Computed values

r2SCAN+rVV10 predicts that rhombohedral ordered GeTe0.5Se0.5 (R3m, no. 160) (at 600 K) has a 50% quantile of the κ_L-weighted phonon frequency distribution for a 100 nm grain size of 54 cm^-1 and a 90% quantile of the κ_L-weighted phonon frequency distribution for a 100 nm grain size of 88 cm^-1.

r2SCAN+rVV10 gives CeTeCl (P4/nmm) (at 600 K) a 50% quantile of the κ_L-weighted phonon frequency distribution for a 100 nm grain size of 72 cm^-1 and a 90% quantile of the κ_L-weighted phonon frequency distribution for a 100 nm grain size of 191 cm^-1.